Conduction-band electrons in monoclinic Cu2CdGeTe2Se2 (C2, no. 5) was studied in HSE06 with spin–orbit coupling, where its Seebeck coefficient (1e+18 cm⁻³ doping, 600 K) equals -362 μV K⁻¹, its Seebeck coefficient (1e+19 cm⁻³ doping, 600 K) equals -207 μV K⁻¹ and its Seebeck coefficient (1e+20 cm⁻³ doping, 600 K) equals -110 μV K⁻¹.
Holes in Sr3Ca3SnS8 (R-3m) was studied in r²SCAN with spin–orbit coupling, where its Seebeck coefficient (1e+18 cm⁻³ doping, 600 K) equals 686 μV K⁻¹, its Seebeck coefficient (1e+19 cm⁻³ doping, 600 K) equals 488 μV K⁻¹, its Seebeck coefficient (1e+20 cm⁻³ doping, 600 K) equals 297 μV K⁻¹ and its Seebeck coefficient (1e+21 cm⁻³ doping, 600 K) equals 138 μV K⁻¹.
Within r²SCAN with spin–orbit coupling, p-type carriers in cubic ZrOSe (P2_13, no. 198) is found to have a Seebeck coefficient (1e+18 cm⁻³ doping, 600 K) of 616 μV K⁻¹, a Seebeck coefficient (1e+19 cm⁻³ doping, 600 K) of 419 μV K⁻¹, a Seebeck coefficient (1e+20 cm⁻³ doping, 600 K) of 228 μV K⁻¹ and a Seebeck coefficient (1e+21 cm⁻³ doping, 600 K) of 85 μV K⁻¹.
Electrons in BeCdGe2As4 (I-4) was studied in HSE06 with spin–orbit coupling, where its Seebeck coefficient (1e+18 cm⁻³ doping, 600 K) equals -468 μV K⁻¹, its Seebeck coefficient (1e+19 cm⁻³ doping, 600 K) equals -276 μV K⁻¹, its Seebeck coefficient (1e+20 cm⁻³ doping, 600 K) equals -120 μV K⁻¹ and its Seebeck coefficient (1e+21 cm⁻³ doping, 600 K) equals -71 μV K⁻¹.